Simulation summary

| crystal | space group | method | S_vib(50 K) [J/(mol K)] | S_vib(100 K) [J/(mol K)] | S_vib(200 K) [J/(mol K)] | S_vib(298 K) [J/(mol K)] | S_vib(600 K) [J/(mol K)] | S_vib(1000 K) [J/(mol K)] |
|---|---|---|---|---|---|---|---|---|
| Mg6SiO8 | Fm-3m | r²SCAN | 2 | 20 | 98 | 186 | 399 | 579 |
| orthorhombic LiSmEu2O4 | Pnma | r²SCAN | 19.2 | 60.8 | 140.8 | 203.2 | 330.4 | 429.6 |
| Ca2CdTeO6 | P21/c | r²SCAN | 14 | 54 | 138 | 209 | 361 | 483 |
| monoclinic MgMnGa4Se8 | C2 | r²SCAN+rVV10 | 67 | 182 | 368 | 494 | 731 | 907 |
| tetragonal Ga2TeSe2 | I41md | r²SCAN+rVV10 | 33.0 | 78.0 | 146.5 | 192.5 | 277.0 | 340.5 |
| tetragonal LuAu2 | I4/mmm | r²SCAN | 26.7 | 65.4 | 113.1 | 142.2 | 194.1 | 232.2 |
| tetragonal LaGa2Al2 | I4/mmm | r²SCAN | 17.0 | 56.5 | 122.5 | 168.0 | 252.0 | 315.0 |
| Co2(TeO3)F2 | Pnma | r²SCAN+U | 12.0 | 46.4 | 121.6 | 181.6 | 305.6 | 404.0 |